crystal, symmetry, system, theory, remark, result
RhCu5, P4/mmm, -, AM05, -, DOS within ~0.2 eV of EF 0.678 states/eV per atom
cubic SnCo4Ag, No. 216, -, HSE06, -, DOS within ~0.2 eV of EF 0.565 states/eV per atom; degree of spin polarisation around EF -44.48 %; largest local magnetic moment (spin contribution) 2.151 Bohr magnetons
NbPt, P2/m, -, HSE06, -, DOS within ~0.2 eV of EF 0.374 states/eV per atom
La2InO2, I4/mmm, -, LDA, "doubtful: the average over energy may be far from the value at the Fermi level itself, and can even change the other way", DOS within ~0.2 eV of EF 0.882 states/eV per atom
cubic tungsten monocarbide, -, -, LDA, -, DOS within ~0.2 eV of EF 0.507 states/eV per atom
orthorhombic VZr2N3, No. 71, +1% [100] uniaxial strain, PBEsol, -, DOS within ~0.2 eV of EF 0.515 states/eV per atom; degree of spin polarisation around EF 26.63 %; largest local magnetic moment (spin contribution) 1.134 Bohr magnetons; energy difference ΔE with respect to the unstrained lattice 1.200 meV per atom; uniaxial normal stress (compression negative) 3.395 GPa
orthorhombic SnAu3In(100) slab, No. 59, thickness t = 11.1 Å, PBEsol+D3(BJ), doubtful, DOS within ~0.2 eV of EF 0.438 states/eV per atom
tetragonal Al2AgNiRu, No. 107, under biaxial strain of +0.75% in the (001) plane, optB86b-vdW, -, DOS within ~0.2 eV of EF 0.408 states/eV per atom; energy difference ΔE with respect to the unstrained lattice 1.051 meV per atom; average in-plane stress (tensile positive) 1.683 GPa
rhombohedral AlCu2Sr2, No. 166, under biaxial strain of -2.4% in the (0001) plane, HSEsol, -, DOS within ~0.2 eV of EF 0.502 states/eV per atom
tetragonal Pd3WTi4, No. 123, -, r²SCAN, -, DOS within ~0.2 eV of EF 1.111 states/eV per atom
ZrAl3-type Pd3In, I4/mmm, -0.5% biaxial strain in the (001) plane, r²SCAN, "doubtful: the average over energy may be far from the value at the Fermi level itself, and can even change the other way", DOS within ~0.2 eV of EF 0.360 states/eV per atom
tetragonal Ga2AlZr, No. 123, cell parameters taken from ZrZnGa2, BEEF-vdW, -, DOS within ~0.2 eV of EF 0.456 states/eV per atom; Fermi-surface average of vF 7.022 10⁵ m/s
orthorhombic Ru5Mo, No. 65, at 6 gigapascals, HSE06, -, DOS within ~0.2 eV of EF 0.774 states/eV per atom
tetragonal BiAg3Se4, No. 121, -, LDA, -, DOS within ~0.2 eV of EF 0.600 states/eV per atom
orthorhombic TaHfB4, No. 47, -, r²SCAN, -, DOS within ~0.2 eV of EF 0.223 states/eV per atom; direction-averaged Drude plasma frequency 6.923 eV; orientation-averaged ρλ product 9.609 10⁻¹⁶ Ω m²
tetragonal NiRuSc2(110) slab, No. 123, thickness t = 11.2 Å, LDA, -, DOS within ~0.2 eV of EF 0.676 states/eV per atom
La2Ge2Se, R-3m, -, r2SCAN+SOC, -, DOS within ~0.2 eV of EF 0.349 states/eV per atom
tetragonal Re5Ta4Ti, No. 123, -, HSE06, -, DOS within ~0.2 eV of EF 0.400 states/eV per atom; Hill shear modulus 139.1 GPa; polycrystalline Young's modulus (Hill) 360.1 GPa; C11 513.9 GPa; C12 182.4 GPa; C13 179.8 GPa
monoclinic Ni4Pt5, No. 12, -, PBEsol, -, DOS within ~0.2 eV of EF 1.622 states/eV per atom; degree of spin polarisation around EF -39.16 %; largest local magnetic moment (spin contribution) 0.667 Bohr magnetons
orthorhombic Ga4AlAs2Bi3, No. 44, -, HSE06, -, DOS within ~0.2 eV of EF 0.010 states/eV per atom
rhombohedral Pd2BaGe(11-20) slab, No. 166, thickness t = 13.1 Å, PBEsol, -, DOS within ~0.2 eV of EF 0.563 states/eV per atom
trigonal V2HfSiC4, No. 156, cell parameters taken from HfCr2SiC4, HSE12, -, DOS within ~0.2 eV of EF 0.264 states/eV per atom
tetragonal WY2, No. 139, at 4 gigapascals, HSE03, -, DOS within ~0.2 eV of EF 1.328 states/eV per atom; Fermi-surface average of vF 3.581 10⁵ m/s
tetragonal AgNb8, No. 139, -, r²SCAN, -, DOS within ~0.2 eV of EF 0.931 states/eV per atom
Pt4YGe, -, "(001) slab, roughly 14 angstroms thick, using the ordered phase's crystallographic axes, outermost yttrium atoms replaced by lanthanum", MVS, -, DOS within ~0.2 eV of EF 0.369 states/eV per atom
NiAs-type aluminium arsenide, No. 194, under biaxial strain of +2.4% in the (0001) plane, r²SCAN, -, DOS within ~0.2 eV of EF 0.121 states/eV per atom; energy difference ΔE with respect to the unstrained lattice 11.85 meV per atom; average in-plane stress (tensile positive) 4.348 GPa
trigonal Ga2Au2MgSr, No. 164, -, r²SCAN, -, DOS within ~0.2 eV of EF 0.319 states/eV per atom; direction-averaged Drude plasma frequency 5.593 eV; free-carrier plasma energy in the ab plane 6.676 eV; free-carrier plasma energy in the c direction 2.168 eV; orientation-averaged ρλ product 14.99 10⁻¹⁶ Ω m²; ab-plane ρ × λ 10.83 10⁻¹⁶ Ω m²
trigonal BaSi2, P-3m1, "+1.6% uniaxial strain along [11-20], other dimensions held", AM05, -, DOS within ~0.2 eV of EF 0.338 states/eV per atom; Fermi-surface average of vF 5.646 10⁵ m/s
orthorhombic NiRu2(001) slab, No. 63, thickness t = 10.5 Å, PBEsol, -, DOS within ~0.2 eV of EF 1.214 states/eV per atom
hexagonal AlGaRh2Ta2, No. 187, -, r²SCAN, -, DOS within ~0.2 eV of EF 0.498 states/eV per atom
tetragonal Al3Ni2Pt, No. 123, -, BEEF-vdW, -, DOS within ~0.2 eV of EF 0.388 states/eV per atom
tetragonal Ti3NbP2, No. 107, -, r2SCAN+SOC, "doubtful: the average over energy may be far from the value at the Fermi level itself, and can even change the other way", DOS within ~0.2 eV of EF 0.571 states/eV per atom